Calculated properties

Crystal & Space group & Case & Functional & Result \\
\hline
Cr2InB2 & Cmmm & +3% uniaxial strain along [010] & PBEsol+DMFT & coefficient of the T-linear term in the electronic heat capacity 11.965 mJ/(mol K²) \\
orthorhombic SrCaAg & Pnma & - & DFT (r2SCAN) & ΔE$_{hull}$ 8 meV per atom; cohesive energy (E$_{coh}$) 2.46 eV per atom; density of states at the Fermi level 0.73 per eV per atom; bare electronic specific heat coefficient γ 5.16 mJ/(mol K²); mass per unit volume 3.84 g cm⁻³ \\
orthorhombic Ti$_2$Co$_2$Al & Immm & - & PBEsol+DMFT & coefficient of the T-linear term in the electronic heat capacity 8.965 mJ/(mol K²) \\
α-MgAgSb & - & - & r²SCAN, harmonic & band-edge frequency ratio f$_{upper}$/f$_{lower}$ of the first phononic bandgap calculated with r2SCAN (1 if no gap exists) 1.09; zero-point energy E$_{ZP}$ from r2SCAN phonons 22.6 meV per atom; r²SCAN-calculated S$_{vib}$ at 298 K 126.3 J/(mol K) \\
monoclinic SrCaMnGaO$_5$ & C2 & - & r²SCAN+U & constant-volume heat capacity at 50 K 26.1 J/(mol K); constant-volume heat capacity at 100 K 79.2 J/(mol K); constant-volume heat capacity at 200 K 146.7 J/(mol K); constant-volume heat capacity at 298 K 179.1 J/(mol K); constant-volume heat capacity at 600 K 210.6 J/(mol K); constant-volume heat capacity at 1000 K 219.6 J/(mol K) \\
orthorhombic Cu$_{14}$ZnGe & Amm2 & - & DFT (r2SCAN) & ΔE$_{hull}$ 25 meV per atom; cohesive energy (E$_{coh}$) 3.74 eV per atom; density of states at the Fermi level 0.32 per eV per atom; bare electronic specific heat coefficient γ 12.0 mJ/(mol K²); mass per unit volume 9.04 g cm⁻³ \\
NZP-type CdZr$_4$(PO$_4$)$_6$ & - & - & DFT (r2SCAN) & constant-volume heat capacity at 50 K 105 J/(mol K); constant-volume heat capacity at 100 K 248 J/(mol K); constant-volume heat capacity at 200 K 452 J/(mol K); constant-volume heat capacity at 298 K 574 J/(mol K); constant-volume heat capacity at 600 K 752 J/(mol K); constant-volume heat capacity at 1000 K 822 J/(mol K) \\
cubic RuPtZnAl (110) & F$\bar{4}$3m & 4.2 Å film & PBEsol+DMFT & coefficient of the T-linear term in the electronic heat capacity 12.984 mJ/(mol K²) \\